First-principles data

HSE06 gives the (100) Pt₄Ag surface (space group No. 87) (9.4 Å thick layer) a work function Φ of 5.23 eV.
r2SCAN gives BaGa4O7 (space group P63/m) (at 600 K) a lattice heat conductivity of 3.0 W/mK, an isotopically pure lattice thermal conductivity of 3.0 W/mK, a lattice thermal conductivity at a grain size of 100 nm of 2.3 W/mK, a lattice contribution to the thermal diffusivity of 1.0 mm²/s, a heat capacity at constant volume (Cv) of 3.00 MJ/(m³ K) and a heat-capacity-weighted phonon–phonon linewidth in per cent of frequency of 4.3.
r2SCAN predicts that K₂ThAu₂Te₄ (space group No. 12) has a computed minimum direct band gap of 1.198 eV.
SevenNet-l3i5+D3(BJ) (machine-learned potential) gives AuAgF₆ (space group No. 143) (remark: doubtful: it relaxed to a cell whose proportions differ from the given one's by over 8%) an arithmetic mean of the Voigt and Reuss shear moduli of 10.16 GPa, an E_Hill of 26.12 GPa, a maximum zone-centre vibrational frequency of the computational cell of 496.9 cm⁻¹, a total energy with respect to the R3̄-ordered phase of 24.66 meV atom⁻¹, a νH of 0.286 and an isotropic aggregate VP of 2.433 km s⁻¹.
r2SCAN gives Ba₂Ru₃O₁₀ (space group No. 12) a mean Bader charge on barium atoms of 1.66 e, a mean Bader charge on ruthenium atoms of 2.14 e and a mean Bader charge on oxygen atoms of -0.97 e.
r2SCAN+rVV10 predicts that Pm-3m NdCd(110) on F-43m BeTe(110) (remark: this method failed a lab check: work of separation) has an ideal work of separation (W_sep) of 1.25 J/m2.
HSE06 with spin–orbit coupling gives In0.125Al0.875N/AlN on GaN(0001) an Ec(second layer) - Ec(first layer) of 0.763 eV, a computed band gap Eg of the first layer of 4.34 eV and a computed band gap Eg of the second layer of 5.08 eV.
r2SCAN predicts that GaCr₄S₈ (space group No. 216) has a volume per atom of 18.5 Å³/atom.
r2SCAN+rVV10 predicts that EuBi₃O₄Cl₄ (space group No. 25) has an energy above the convex hull of 0.0 meV atom⁻¹, a cohesive energy of 4.11 eV per atom, a ρ_calc of 7.43 g/cm3 and a formation energy with SOC of -1.774 eV per atom.
r2SCAN gives ZrAuAl (space group No. 216) a length of lattice vector a of 6.290 Å, a ρ_calc of 8.412 g/cm3 and a ⟨dNN⟩ of 2.724 Å.
r2SCAN gives KLiHfO₃ (space group No. 63) a number of electrons in occupied 3p states per K atom of 6.0, a barycentre of the filled part of the K 3p band referenced to the valence band edge Ev of -11.88 eV, a number of electrons in occupied 5d states per Hf atom of 1.8, a barycentre of the filled part of the Hf 5d band referenced to the valence band edge Ev of -2.57 eV, a number of electrons in occupied 2p states per O atom of 5.1 and a barycentre of the filled part of the O 2p band referenced to the valence band edge Ev of -1.58 eV.
r2SCAN+U+rVV10 gives Hg₃VO₂F₆ (space group No. 12) a Curie–Weiss temperature of -0.72 K.
HSE06 with spin–orbit coupling predicts that n-type carriers in SeS₂ (space group No. 1) has an absolute Seebeck coefficient S(T = 300 K) at doping level N = 1e+18 cm⁻³ of -486 uV/K, an absolute Seebeck coefficient S(T = 300 K) at doping level N = 1e+19 cm⁻³ of -291 uV/K, an absolute Seebeck coefficient S(T = 300 K) at doping level N = 1e+20 cm⁻³ of -129 uV/K and an absolute Seebeck coefficient S(T = 300 K) at doping level N = 1e+21 cm⁻³ of -63 uV/K.
r2SCAN predicts that Sc₂Rh₃Si (space group No. 194) has a dNN(Rh–Si) of 2.45 Å and a dNN(Sc–Rh) of 2.78 Å.
r2SCAN with HSE06 band edges predicts that Co replacing In (CoIn) in In₂Ti₂O₇ (space group No. 12) (remark: further charges may be stable) has an emission bandwidth at 300 K for hole capture by a center of charge -1 of 0.57 eV.
HSE06 predicts that a missing Hf atom paired with Si replacing Hf (VHf–SiHf) in monoclinic HfO₂ (space group No. 14) (remark: the host may rearrange around Si_Hf–v_Hf(0); Si_Hf–v_Hf can rearrange into a lower defect) has a charge-state transition level (0/3−) referenced to the VBM of 1.70 eV and a charge-state transition level (0/3−) under the CBM of 3.98 eV.